First-principles data

When Sr6Sb2AsP [P21/c] is calculated with r2SCAN+rVV10 (remark: without LO-TO splitting), the highest-frequency Γ mode without LO–TO splitting is 260 1/cm.
When tetragonal Ni₂CuIn [P4/mmm] is calculated with vdW-DF3-opt2 (remark: without LO-TO splitting), the highest-frequency Γ mode without LO–TO splitting is 244 1/cm.